{"formula": "tetragonal Ba4LiAg3Cu4As8", "sg": "I-42m, No. 121", "xc": "HSE06", "calculated band gap [eV]": 0.00}
{"formula": "tetragonal Hf4RhAu", "sg": "P4/mmm, No. 123", "xc": "r²SCAN", "volume [Å³ per atom]": 19.5}
{"formula": "CdI2-type MnI2", "xc": "r2SCAN with spin–orbit coupling", "magnetic anisotropy constant [MJ/m³]": -0.17, "magnetic anisotropy energy [meV per magnetic atom]": -0.10}
{"formula": "trigonal RbMnAtO6", "sg": "P312, No. 149", "xc": "r²SCAN", "nearest neighbours (Mn–O) [Å]": 1.90, "nearest neighbours (At–O) [Å]": 2.01, "nearest neighbours (Rb–O) [Å]": 2.89}